DFT results

Task: estimate the r2SCAN+U result for CsNpVCl6 (P312).
Answer: mean net atomic charge of Cs from Bader analysis 0.91 e, mean net atomic charge of Np from Bader analysis 2.11 e, mean net atomic charge of V from Bader analysis 1.46 e and mean net atomic charge of Cl from Bader analysis -0.75 e

Q: What does r2SCAN give for AlS5ScSr2 (Cmc21)?
A: The mean net atomic charge of Sr from Bader analysis is 1.55 e, the mean net atomic charge of Sc from Bader analysis is 1.88 e, the mean net atomic charge of Al from Bader analysis is 2.34 e and the mean net atomic charge of S from Bader analysis is -1.47 e.

Q: What does r2SCAN+rVV10 give for Br5La4S (C2/m)?
A: The mean net atomic charge of La from Bader analysis is 1.45 e, the mean net atomic charge of S from Bader analysis is -1.89 e and the mean net atomic charge of Br from Bader analysis is -0.78 e.

Task: estimate the r2SCAN result for Ba4Ir3O12Ti (R-3m).
Answer: mean net atomic charge of Ba from Bader analysis 1.62 e, mean net atomic charge of Ti from Bader analysis 2.30 e, mean net atomic charge of Ir from Bader analysis 1.65 e and mean net atomic charge of O from Bader analysis -1.14 e

Task: estimate the r2SCAN result for Na2S6Tm2U (C2/m).
Answer: mean net atomic charge of Na from Bader analysis 0.87 e, mean net atomic charge of Tm from Bader analysis 1.98 e, mean net atomic charge of U from Bader analysis 2.14 e and mean net atomic charge of S from Bader analysis -1.31 e

Q: What does r2SCAN+rVV10 give for AuBi2Cs5 (R-3m)?
A: The mean net atomic charge of Cs from Bader analysis is 0.66 e, the mean net atomic charge of Au from Bader analysis is -0.82 e and the mean net atomic charge of Bi from Bader analysis is -1.24 e.

Task: estimate the r2SCAN result for Pt2Rh7 (P-31m).
Answer: mean net atomic charge of Rh from Bader analysis 0.07 e and mean net atomic charge of Pt from Bader analysis -0.24 e

Task: estimate the r2SCAN+rVV10 result for La4MgTe8Y3 (R-3m).
Answer: mean net atomic charge of La from Bader analysis 1.43 e, mean net atomic charge of Y from Bader analysis 1.68 e, mean net atomic charge of Mg from Bader analysis 1.64 e and mean net atomic charge of Te from Bader analysis -1.55 e

Q: What does r2SCAN give for Cr2Se3 (P-1)?
A: The mean net atomic charge of Cr from Bader analysis is 1.24 e and the mean net atomic charge of Se from Bader analysis is -0.83 e.

Task: estimate the r2SCAN result for K3CmF8 (I4/mmm).
Answer: mean net atomic charge of K from Bader analysis 0.91 e, average QTAIM charge on Cm 2.77 e and mean net atomic charge of F from Bader analysis -0.69 e

Task: estimate the r2SCAN result for Cu3K7O8 (P-1).
Answer: mean net atomic charge of K from Bader analysis 0.82 e, mean net atomic charge of Cu from Bader analysis 1.16 e and mean net atomic charge of O from Bader analysis -1.15 e

Q: What does r2SCAN give for CaRh3Si2 (Imma)?
A: The mean net atomic charge of Ca from Bader analysis is 1.43 e, the mean net atomic charge of Rh from Bader analysis is -0.90 e and the mean net atomic charge of Si from Bader analysis is 0.64 e.

Q: What does r2SCAN give for LaOsN3 (P21/c)?
A: The mean net atomic charge of La from Bader analysis is 2.04 e, the mean net atomic charge of Os from Bader analysis is 1.62 e and the mean net atomic charge of N from Bader analysis is -1.22 e.

Q: What does r2SCAN give for Y4PtSn8 (Pmm2)?
A: The mean net atomic charge of Y from Bader analysis is 1.60 e, the mean net atomic charge of Pt from Bader analysis is -1.59 e and the mean net atomic charge of Sn from Bader analysis is -0.60 e.

Task: estimate the r2SCAN result for Li3Sb (Fm-3m).
Answer: mean net atomic charge of Li from Bader analysis 0.86 e and mean net atomic charge of Sb from Bader analysis -2.58 e

Task: estimate the r2SCAN+U result for rhombohedral NiO3Pr.
Answer: mean net atomic charge of Pr from Bader analysis 2.22 e, mean net atomic charge of Ni from Bader analysis 1.44 e and mean net atomic charge of O from Bader analysis -1.22 e